Calculations on orthorhombic CrIr in Pmma with r2SCAN yield a unit cell volume of 53.80 Å³, a number of formula units Z of 2 and a volume per atom of 13.45 Å³.

Calculations on rock salt caesium fluoride with r2SCAN+rVV10 yield a unit cell volume of 210.6 Å³ and a number of atoms in the cell of 8.

With r2SCAN, we obtain for monoclinic Hf5InLa3S10Se3 in C2/m a unit cell volume (88 atoms) of 2123 Å³.

Calculations on orthorhombic MgSe2Zn in Pmc21 with PBEsol yield a unit cell volume of 194.2 Å³, a number of formula units Z of 2 and a volume per atom of 24.27 Å³.

Calculations on TiTa2AgZnSn2Ge in P4 with r2SCAN yield a unit cell volume of 1509 Å³, a number of atoms in the cell of 80 and a volume per atom of 18.86 Å³.

With r2SCAN, we obtain for Ta4W3Ru in Pmmm a unit cell volume (Z = 1) of 132.1 Å³ and a volume per atom of 16.51 Å³.

Calculations on orthorhombic BeGeN2 in Pmc21 with r2SCAN yield a unit cell volume of 73.44 Å³, a number of formula units Z of 2 and a volume per atom of 9.180 Å³.

Calculations on cubic BeHg3S4 in P-43m with PBEsol yield a unit cell volume (8 atoms) of 175.5 Å³.

Calculations on tetragonal F6HgPb2 in I4/mmm with SevenNet-0 (machine-learned potential) yield a unit cell volume of 301.8 Å³ and a number of formula units Z of 2.

With rigid-ion Morse (force field), we obtain for SnSiO4 in P2 a unit cell volume of 265.7 Å³ and a number of formula units Z of 3.

With r2SCAN, we obtain for rhombohedral N21O14Ti29 in R-3 a unit cell volume (hexagonal axes, Z = 3) of 1941 Å³ and a volume per atom of 10.11 Å³.

Calculations on orthorhombic AsO5Ta in P212121 with r2SCAN yield a unit cell volume of 426.2 Å³ and a number of formula units Z of 4.

Calculations on dwornikite (NiSO4·H2O) with r2SCAN+U yield a unit cell volume of 343.8 Å³ and a number of formula units Z of 4.

With vdW-DF2, we obtain for CsCl-type InPd a unit cell volume (2 atoms) of 40.68 Å³.

Calculations on trigonal HfNSc in P3m1 with PBEsol yield a unit cell volume of 46.17 Å³, a number of formula units Z of 1 and a volume per atom of 15.39 Å³.

With MACE-MPA-0 (machine-learned potential), we obtain for Ga7N3As4 in R3m a unit cell volume (hexagonal axes, 42 atoms) of 766.3 Å³ and a volume per atom of 18.25 Å³.

Calculations on tetragonal AgS2Y in I41md with r2SCAN+rVV10 yield a unit cell volume of 346.1 Å³ and a number of formula units Z of 4.

Calculations on triclinic Fe5O12Rh3 in P1 with r2SCAN+U yield a unit cell volume of 207.6 Å³, a number of formula units Z of 1 and a volume per atom of 10.38 Å³.

Calculations on EuMn2AsN in Cmcm with r2SCAN yield a unit cell volume (20 atoms) of 326.4 Å³.

With r2SCAN+rVV10, we obtain for monoclinic HNNa2O4 in Cm a unit cell volume (16 atoms) of 187.5 Å³.

With PBEsol, we obtain for Ga4NAs2Sb in Fmm2 a unit cell volume (32 atoms) of 649.2 Å³.

With vdW-DF3-opt2, we obtain for rhombohedral Bi2Pb3Se6 in R-3m a unit cell volume (hexagonal axes) of 956.0 Å³ and a number of atoms in the cell of 33.

Calculations on LiCa2Mg in Fm-3m with PET-OMAD-S (machine-learned potential) yield a unit cell volume of 485.6 Å³, a number of formula units Z of 4 and a volume per atom of 30.35 Å³.

With PET-MAD-S 1.6 (machine-learned potential), we obtain for trigonal rubidium hexafluorohafnate(IV) in P-3m1 a unit cell volume of 153.0 Å³ and a number of atoms in the cell of 9.

Calculations on monoclinic Pt2Se6Ta in C2/m with rev-vdW-DF2 yield a unit cell volume of 396.2 Å³ and a number of atoms in the cell of 18.

Calculations on cubic FeGaIrTi in F-43m with PET-OMat-S (machine-learned potential) yield a unit cell volume of 216.4 Å³, a number of atoms in the cell of 16 and a volume per atom of 13.52 Å³.

With r2SCAN, we obtain for orthorhombic Au2K4Te in Cmmm a unit cell volume (14 atoms) of 529.6 Å³ and a volume per atom of 37.83 Å³.

Calculations on TlSbSe2 in Cm with r2SCAN+rVV10 yield a unit cell volume of 235.0 Å³ and a number of atoms in the cell of 8.

With HSE06, we obtain for half-Heusler AsCdNa a unit cell volume of 281.2 Å³ and a number of atoms in the cell of 12.

Calculations on AuAsTe in Cm with r2SCAN+D3(BJ) yield a unit cell volume (Z = 4) of 293.0 Å³.

Calculations on rhombohedral ReTeTh2 in R-3m with r2SCAN+rVV10 yield a unit cell volume (hexagonal axes) of 348.5 Å³, a number of atoms in the cell of 12 and a volume per atom of 29.04 Å³.

With PET-OMAD-S (machine-learned potential), we obtain for orthorhombic AlNbW2 in Immm (remark: doubtful: it relaxed to a cell whose proportions differ from the given one's by over 8%) a unit cell volume (8 atoms) of 127.1 Å³.